Computed values

We ran HSE06 + spin-orbit coupling on mobile electrons in K2NiF4-type dicalcium silicate and found that its maximum S²σ/τ at room temperature is 3.2 ×10¹⁰ W/(m K² s), its maximum S²σ/τ at 600 K is 8.9 ×10¹⁰ W/(m K² s) and its maximum S²σ/τ at 900 K is 16 ×10¹⁰ W/(m K² s).
When ZrAgAuIn in F-43m is calculated with r²SCAN, the zirconium 4d density of states at the Fermi energy per eV per zirconium atom is 0.87, the silver 4d density of states at the Fermi energy per eV per silver atom is 0.032, the gold 5d density of states at the Fermi energy per eV per gold atom is 0.10, the indium 5s density of states at the Fermi energy per eV per indium atom is 0.016 and the indium 5p density of states at the Fermi energy per eV per indium atom is 0.22.
When Mn2FeNbO6 in R3, rhombohedral is calculated with r²SCAN+U, the elastic stiffness C15 is 0.8 GPa.
We ran r²SCAN on YCo6Ga6 in Immm, orthorhombic and found that its Y 4d PDOS per atom integrated over occupied states is 2.4, its band center ε_4d − EF of occupied Y states is -2.97 eV, its Co 3d PDOS per atom integrated over occupied states is 7.8, its band center ε_3d − EF of occupied Co states is -2.71 eV, its Ga 4s PDOS per atom integrated over occupied states is 1.1 and its band center ε_4s − EF of occupied Ga states is -6.88 eV.
We ran r²SCAN+U on ZnMnF6 in P-31c (at 600 K) and found that its phononic part of the thermal conductivity is 2.5 W/m-K, its κL (isotopically pure) is 2.5 W/m-K, its lattice thermal conductivity at a crystallite size of 100 nm is 2.2 W/m-K, its phonon thermal diffusivity is 0.74 mm²/s, its constant-volume heat capacity is 3.42 MJ/(m³ K) and its heat-capacity-weighted anharmonic phonon linewidth as a percentage of frequency is 5.9.
We ran r²SCAN on Rb2Sr2(CO3)3 in I213, cubic and found that its energy above the ground-state hull is 1 meV/atom, its cohesive energy is 5.59 eV/atom and its density is 3.67 g/cc.
We ran rev-vdW-DF2 on HfPd2Te6 in P-3m1, trigonal and found that its electronic density of states near the Fermi level (within about 0.4 eV) is 0.510 states/eV per atom.
When Tl2MnGeF6 in Fm-3m, cubic is calculated with r²SCAN+U, the minimum Mn–F interatomic distance is 2.11 Å, the minimum Ge–F interatomic distance is 2.22 Å and the minimum Tl–F interatomic distance is 3.07 Å.
We ran GGA-PBEsol on BaCu2In in R-3m and found that its bulk modulus is 50 GPa.
When La2Pd5P2 in P4/mmm, tetragonal is calculated with r²SCAN, the lanthanum 5d density of states at the Fermi energy per eV per lanthanum atom is 0.25, the lanthanum 4f density of states at the Fermi energy per eV per lanthanum atom is 0.028, the palladium 4d density of states at the Fermi energy per eV per palladium atom is 0.13 and the phosphorus 3p density of states at the Fermi energy per eV per phosphorus atom is 0.18.
We ran r²SCAN+rVV10 on AgAu2F12 in P-1, triclinic and found that its calculated 1L band gap is 0.76 eV and its calculated monolayer band gap with spin-orbit coupling is 0.75 eV.
When La4Pd4Zn3Sn in Pm, monoclinic is calculated with SOGGA (remark: doubtful: it includes the strain energy of another functional's geometry), the enthalpy of formation is -0.70 eV/atom.